an estimate of Eu²⁺'s light (r2SCAN+U ΔSCF and a learned potential's force constants) run on Ba2InTaO6 (Fm-3m) finished: estimated energy difference between the Eu(II) absorption and emission maxima = 0.17 eV, estimated spectral width of the luminescence band of divalent europium at 300 K = 175 meV
an estimate of Eu²⁺'s light (r2SCAN+U ΔSCF and a learned potential's force constants) run on α-Sr3(PO4)2 (R-3m) finished: estimated energy difference between the Eu(II) absorption and emission maxima = 0.40 eV, estimated spectral width of the luminescence band of divalent europium at 300 K = 248 meV
an estimate of Eu²⁺'s light (r2SCAN+U ΔSCF and a learned potential's force constants) run on KNaSiF6 (F-43m) finished: estimated energy difference between the Eu(II) absorption and emission maxima = 0.17 eV, estimated spectral width of the luminescence band of divalent europium at 300 K = 167 meV